Calculated properties

Compound  Symmetry  Method  Surface energy of the most stable (001) termination [J/m²]
ZrGeO4  I41/a  r²SCAN+rVV10  1.394